DFT results

Crystal & Symmetry & System & Theory & Remark & Result \\
\hline
GeRu$_{3}$O$_{8}$ & Pmmm & - & SCAN & - & V/N 10 Å3/atom \\
Y$_4$HfTiIr$_2$Si$_4$ & #121 & - & SOGGA & doubtful & density of states N(E) averaged over approximately E$_{F}$ ± 0.4 eV 0.808 states/eV per atom; highest spin moment of any atom 0.000 Bohr magnetons \\
TlSbTe2 & R-3m & - & r2SCAN+rVV10 & - & electric field gradient (EFG) V$_{zz}$ at thallium nuclei -5.07 ×10²¹ V/m²; EFG asymmetry parameter η at the Tl site 0.00; electric field gradient (EFG) V$_{zz}$ at antimony nuclei -0.89 ×10²¹ V/m²; EFG asymmetry parameter η at the Sb site 0.00; size of the Sb NMR quadrupolar coupling C$_{Q}$ 11.7 MHz; max. NQR freq. (Sb) 3.52 MHz \\
C14 HfAl2 & P63/mmc & - & r²SCAN & - & V/N 17 Å3/atom \\
Ti$_{4}$La$_{2}$O$_{11}$ & C2/c & temp. 300 K & r²SCAN & - & upper cut-off frequency enclosing 50% of the integrated spectral thermal conductivity κ(ω) 52 cm^-1; upper cut-off frequency enclosing 90% of the integrated spectral thermal conductivity κ(ω) 215 cm^-1 \\
Mg$_{4}$BeSSe$_{4}$ & R3m & - & GGA-PBEsol & - & effective mass of electrons 0.20 mₑ \\
AgYTe$_{2}$(001) (P$\bar{4}$2$_{1}$m) covered by lithium chloride (100) (Fm$\bar{3}$m) & - & - & r2SCAN+rVV10 with HSE06 band edges & - & barrier height for holes going from LiCl to AgYTe$_{2}$ -3.46 eV; barrier height for electrons going from AgYTe$_{2}$ to LiCl 3.00 eV \\
Bi$_{3}$S$_{4}$ & C2/m & - & r2SCAN+rVV10 & - & average interband contribution to Im(ε) in the 800–2500 nm range 8.6 \\
Al$_{2}$Ag$_{2}$Ba & I4/mmm & - & r²SCAN & - & electric field gradient (EFG) V$_{zz}$ at barium nuclei 0.62 ×10²¹ V/m²; EFG asymmetry parameter η at the Ba site 0.00; size of the Ba NMR quadrupolar coupling C$_{Q}$ 3.53 MHz; max. NQR freq. (Ba) 1.77 MHz; electric field gradient (EFG) V$_{zz}$ at silver nuclei 1.57 ×10²¹ V/m²; EFG asymmetry parameter η at the Ag site 0.00 \\
Pt$_{3}$Ta$_{2}$Se$_{8}$ & Pbam & - & r2SCAN+rVV10 & - & incompressibility 39 GPa \\
Cu$_{8}$BaP$_{4}$ & I4/m & - & r²SCAN & - & modulus of rigidity (G) 41.0 GPa; Young's modulus of elasticity 108 GPa; ν 0.32; mass per unit volume 6.48 g/cm³; K 102 GPa; universal anisotropy index A^U 0.34 \\
IrMgGe$_{2}$ & Cmcm & - & r²SCAN & - & distance between the nearest iridium and germanium atoms 2.56 angstrom; distance between the nearest magnesium and iridium atoms 2.65 angstrom \\
GaCr$_{4}$GeN$_{2}$ & P$\bar{6}$m2 & - & r²SCAN & - & ρλ along the worst axis 60.4 ×10⁻¹⁶ Ω m² \\
BNO$_{4}$ & P2$_{1}$ & - & r2SCAN+rVV10 & - & incompressibility 15 GPa \\
BaTiO3/PbHfO3 on BaTiO3(001) & - & - & a dielectric-dependent hybrid with spin–orbit coupling & - & barrier height for holes going from BaTiO$_{3}$ to PbHfO$_{3}$ -0.462 eV; calculated bandgap of BaTiO$_{3}$ 3.187 eV; calculated bandgap of PbHfO$_{3}$ 3.055 eV \\
AuBiOS & C2/m & - & r²SCAN & - & incompressibility 52 GPa \\
ZnNaCsS$_{2}$ & C2/c & (100) face, film thickness 10.0 Å & mTASK & - & CBM depth below vacuum 0.6 eV \\
PtPdMgSc & P4mm & - & r²SCAN & - & average interband contribution to Im(ε) in the 800–2500 nm range 25 \\
Pt3TeSSe4 & P3m1 & +1% biaxial strain in the (0001) plane & r2SCAN+rVV10 & - & density of states N(E) averaged over approximately E$_{F}$ ± 0.2 eV 0.259 states/eV per atom \\
tetragonal WMgSr$_{2}$O$_{6}$ & - & nitrogen substituting for oxygen (NO), Wyckoff 4e, x = 0, y = 0, z = 0.26 & r2SCAN with HSE06 band edges & further charges may be stable & emission FWHM at room temperature for electron capture in charge state 0 0.75 eV \\
Fe$_{2}$LaBa$_{3}$O$_{9}$ & P$\bar{3}$m1 & - & r2SCAN+U & - & elastic constant C$_{11}$ 210 GPa; elastic constant C$_{12}$ 81.6 GPa; elastic constant C$_{13}$ 74.4 GPa; elastic constant C$_{33}$ 170 GPa; elastic constant C$_{44}$ 64.4 GPa; elastic constant C$_{14}$ 9.6 GPa \\
amorphous Ti$_{49}$B$_{31}$Ta$_{20}$ & - & - & r²SCAN & a learned potential made the glass; this method failed its lab check & total thermal conductivity at 100 K 1.60 W m-1 K-1; total thermal conductivity at 150 K 2.29 W m-1 K-1; total thermal conductivity at 200 K 2.95 W m-1 K-1; total thermal conductivity at 250 K 3.59 W m-1 K-1; total thermal conductivity at 400 K 5.52 W m-1 K-1; total thermal conductivity at 500 K 6.81 W m-1 K-1 \\
TlIrP2S7 & C2 & - & r²SCAN & - & m$_{e}$* at 4° from a 1.1 mₑ; m$_{e}$*[010] 1.4 mₑ; electron effective mass at 4° from the normal to the ab plane 2.2 mₑ \\
Co$_{0.492}$Au$_{0.508}$ & Fm$\bar{3}$m & random substitutional alloy & r²SCAN & - & V/N 15 Å3/atom \\